According to r2SCAN+U, orthorhombic K3Cu2MgF9 (#47) has a Vzz(Cu) of 32.7 ×10²¹ V/m², a copper electric field gradient (EFG) asymmetry parameter of 0.31, a Cu quadrupolar coupling constant CQ (absolute value) of 174 MHz, a max. NQR freq. (Cu) of 88.2 MHz, a Vzz(Mg) of -0.92 ×10²¹ V/m² and a magnesium electric field gradient (EFG) asymmetry parameter of 0.48.

At the r2SCAN+rVV10 shifted to the HSE06 gap level, triclinic C14H12N4 (#2) shows a refractive index extrapolated to infinite wavelength of 1.83, an optical dielectric constant of 3.36, a RI at 589 nm of 1.90, a long-wavelength birefringence of 0.332, a Δn(589 nm) of 0.379 and a νd of 15.

At the HSE06 with spin-orbit coupling where it matters, averaged at 300 K, over all directions level, monoclinic In2Se3 (#8) (carriers: both) shows a HSE06 mean hole effective mass mh* of 0.81 mₑ.

At the r2SCAN with HSE06 band edges level, substitutional F on the O site in hexagonal Ba3(BO3)As (#194) (defect formation energy minimized over growth conditions) shows a formation energy at the VBM for charge state -1 of 4.17 eV.

At the r2SCAN level, hexagonal LiAtO3 (#173) shows a formation energy from the elements of -0.99 eV per atom.

At the r2SCAN level, chalcopyrite CuBSe2 (I-42d) shows a Δa/a (%) per 1% ΔV/V of 0.33 and a percent change in lattice parameter c per 1% change in volume of 0.34.

According to r2SCAN+rVV10, Cd5SeS4 (R3m) (at 300 K) has a lattice thermal conductivity of 6.1 W/(m K), a monoisotopic lattice thermal conductivity of 6.3 W/(m K), a lattice thermal conductivity at a grain size of 100 nm of 3.4 W/(m K), a lattice thermal diffusivity αL of 4.1 mm²/s, a CV of 1.51 MJ/(m³ K) and a heat-capacity-weighted anharmonic linewidth-to-frequency ratio in percent of 1.4.

According to r2SCAN, orthorhombic Ti3VC3 (#63) has a worst-axis ρ0λ of 39.0 ×10⁻¹⁶ Ω m².

At the r2SCAN level, orthorhombic CaZr4N5 (#71) shows an unscreened intraband plasma energy of 5.89 eV, a lowest principal unscreened plasma frequency of 4.58 eV, a position of the lowest plasmon resonance of 2.41 eV, a width of the transparent region above the plasmon frequency of 0.17 eV, a plasmonic figure of merit −ε′/ε″ at 633 nm of 3.0 and an αs (opaque sample) of 31 %.

According to mBEEF, the neutral Ti vacancy (site 1 of 4) in tetragonal Ti8CN3 (#115) (24-atom cell, chemical potentials of the pure elements) (remark: doubtful: it includes the strain energy of another functional's geometry) has a formation energy of 3.66 eV.

According to r2SCAN, tetragonal TaIrAl2 (#123) has an average volume of tantalum atoms by Bader partitioning of 20.1 Å^3, an average volume of iridium atoms by Bader partitioning of 24.7 Å^3 and an average volume of aluminum atoms by Bader partitioning of 7.5 Å^3.

According to r2SCAN+rVV10, monoclinic CeCuBr6 (#12) has a CBM effective mass of 7.80 mₑ.

At the r2SCAN+rVV10 level, C15H15BrN4 (P21/m) shows an energy above the ground-state hull of 211 meV atom⁻¹, an E_coh of 4.93 eV per atom and a crystal density of 1.60 g/cc.

According to r2SCAN+rVV10, sulvanite-type Cu3VSe4 has a B0 of 43 GPa.

According to r2SCAN, rhombohedral Ba2Pt6SnB (#166) has a closest Pt–B contact distance of 2.15 Å, a closest Pt–Sn contact distance of 2.70 Å and a closest Ba–Pt contact distance of 3.25 Å.

At the PBEsol level, BaAu2Si (P63/mmc) shows a formation energy from the elements of -0.47 eV per atom.